Simulation summary

Ba2Zn2Ga3 (C2/m) | r2SCAN meta-GGA | perceptual lightness L* 75 | CIE a* 2 | CIELAB yellow-blue coordinate b* -1 | C*_ab 2
Ru2Zn3Sn2 (Pnma) | r2SCAN meta-GGA | perceptual lightness L* 72 | CIE a* -2 | CIELAB yellow-blue coordinate b* 0.00 | C*_ab 2
Hf-Pd-In compound HfPd9In2 (P4/mmm) | r2SCAN meta-GGA | perceptual lightness L* 84 | CIE a* -7 | CIELAB yellow-blue coordinate b* 1 | C*_ab 7
CuNi5S8 (copper nickel sulfide) (F-43m) | r2SCAN meta-GGA | perceptual lightness L* 76 | CIE a* 2 | CIELAB yellow-blue coordinate b* 2 | C*_ab 3
Au4GeBi5 (C2/m) | r²SCAN+rVV10 | perceptual lightness L* 87 | CIE a* 0.00 | CIELAB yellow-blue coordinate b* 3 | C*_ab 3
Ni7GeSb2 (I4/mmm) | r2SCAN meta-GGA | perceptual lightness L* 82 | CIE a* 2 | CIELAB yellow-blue coordinate b* 12 | C*_ab 12
Ca-Cu-Ga compound Ca3Cu8Ga (R3m) | r2SCAN meta-GGA | perceptual lightness L* 82 | CIE a* 2 | CIELAB yellow-blue coordinate b* 5 | C*_ab 6
V-Fe-Ga compound V3Fe4Ga (R-3m) | r2SCAN meta-GGA | perceptual lightness L* 75 | CIE a* 3 | CIELAB yellow-blue coordinate b* -4 | C*_ab 5